DFT results

formula	space group	theory	remark	magnetic moment [μB per formula unit]
SrCrCl4	I4/mcm	r²SCAN+rVV10	-	0.00
Si4O5(PO4)2	P1	r²SCAN+rVV10	-	0.00
CuPN2	I-42d	HSEsol	-	0.00
WC	Fm-3m	r²SCAN+rVV10	-	0.00
Ta4Fe3	P6/mmm, No. 191	HSE06 hybrid DFT	-	6.93
CsCl-type DyMg	-	DFT (PBE)	4f moments left out	0.00
Cs3OsCl7	P4/mbm, No. 127	r²SCAN+rVV10	-	0.00
Na2Ni2B12O21	C2/c, No. 15	r²SCAN+U	-	0.00
La4Y5	I4/mmm, No. 139	r2SCAN meta-GGA	-	0.77
Zr6FeZn5	Immm, No. 71	DFT-LDA	-	0.00
AlB2-type manganese diboride	-	optB86b-vdW	in its own antiferromagnetic order	0.00
Ag2TaNbS4	P-6m2, No. 187	HSE06 hybrid DFT	-	0.00
Cd2GeAs4	Pnma, No. 62	r²SCAN+rVV10	-	0.00
HfU3N4	Pm-3m, No. 221	DFT-LDA	another spin order may be lower	2.06
YRu3B2	P6/mmm, No. 191	r²SCAN+rVV10	-	0.00
La2NiFeO6	P21/c, No. 14	r2SCAN meta-GGA	-	0.00
Hg3PCl3	P-3m1	r2SCAN meta-GGA	-	0.00
La3CuO5	P21/m	r²SCAN+rVV10	-	0.00
Sc2TcAl	P4/mmm	DFT (PBEsol)	-	0.00
K5As4	C2, No. 5	r²SCAN+rVV10	-	0.00
hexagonal tricopper arsenide	P63cm, No. 185	r2SCAN meta-GGA	-	0.00
Cu5SeS4	P-1, No. 2	r²SCAN+rVV10	-	0.00
KLaScOsO6	P1, No. 1	r2SCAN meta-GGA	-	0.00
Fe2TcGa	I4/mmm, No. 139	r2SCAN meta-GGA	-	0.00
CuCoS4	P21/c	r2SCAN meta-GGA	the magnetic order is undecided	0.42
Ba3SiO5 (tribarium silicate)	I4/mcm, No. 140	HSE06 hybrid DFT	-	0.00
FeS (ferrous sulfide)	F-43m, No. 216	DFT (PBEsol)	-	0.47
beta-beryllium hydroxide	-	r2SCAN meta-GGA	-	0.00
Cr4OS3I4	Pmm2	HSE06 hybrid DFT	another spin order may be lower	12.0
MnNiP	Pnma, No. 62	DFT-LDA	other calculations of this phase find no net moment	1.73
Y3InGe2	Pnma, No. 62	r2SCAN meta-GGA	-	0.41
CuZn2ScO4	P-3m1, No. 164	r2SCAN meta-GGA	-	0.00